Calculated properties

Within DFT-r2SCAN, dolomite-type CaFe(CO$_3$)$_2$ is found to have a ρ$_{calc}$ of 3.29 g/cm^3, a decomposition energy (negative if stable) of 12 meV/atom and an E$_{coh}$ of 5.84 eV atom⁻¹.